Simulation summary

With DFT-HSE06, we obtain for Sr2AgGaF8 (space group C2/m) a calculated least direct gap of 4.97 eV and a calculated band gap with spin-orbit coupling of 4.68 eV.

Calculations on the (210) surface of Al4SbAs3 (space group P-43m) (ending in Al over SbAs and, on the other side, ending in Al over 2 As) with r2SCAN+rVV10 yield a mean surface energy of 1.18 J/m² and a mean tensile surface stress averaged over directions of 2.3 N/m.

Calculations on O2 Sc1 (space group P-1) (uniaxially strained by +2% along [001]) with DFT-PBEsol yield a lowest optical phonon at the zone centre (negative if imaginary) of 74.03 cm⁻¹.

With DFT-HSE06, we obtain for Ga4 O24 Sc11 Sn1 (space group P1) a calculated band gap with spin-orbit coupling of 2.45 eV, a density of 4.61 g/cm³ and an energy above competing phases of 48 meV/atom.

With DFT-r2SCAN, we obtain for Cs1 Se4 Te1 Tl1 (space group Cm) a mean electron effective mass of 0.41 electron masses.

Calculations on Al3 Cu2 Fe1 Ti3 (space group P-62m) with DFT-r2SCAN yield a nearest neighbours (Ti–Fe) of 2.39 Å and a nearest neighbours (Cu–Al) of 2.65 Å.

Calculations on Ga2 O14 P4 Sr1 (space group P-1) with DFT-r2SCAN yield a strongest Raman line of 1111 cm-1, a strongest Raman line percent of area of 11, a strongest Raman line efficiency of 17 ×10⁻⁹ per cm per sr, a total Raman efficiency of 160 ×10⁻⁹ per cm per sr and a mean electronic permittivity of 2.77.

With r2SCAN+rVV10, we obtain for F-43m GaSb(110) on F-43m CdSe(110) (remark: this method missed its lab check) a conduction offset (film less substrate) of 0.71 eV.